DFT results

[MACE-MPA-0 (machine-learned potential)] Hf4AuGeN2 (space group P-6m2): lowest optical phonon at the zone centre (negative if imaginary) = 41.40 cm⁻¹
[rMS-RPBEl] NiPt2Fe (space group #123), +0.75% isotropic strain within the (001) plane: density of states within about 0.2 eV of the Fermi level = 0.665 states/eV per atom, mean Fermi velocity = 4.084 10⁵ m/s, spin polarisation near the Fermi level = -55.53 %, largest spin moment on one atom = 3.352 μB, energy relative to the unstrained cell = 1.395 meV/atom, mean in-plane stress, positive in tension = 2.317 GPa
[isotropic Eliashberg theory in r2SCAN] Ag3Al (space group R3): superconducting temperature by isotropic Eliashberg theory = 0.0 K
[r2SCAN+rVV10] C8H11NO3S2 (space group P-1): energy above hull = 277 meV/atom, cohesive energy = 4.48 eV/atom, density = 1.55 g/cm³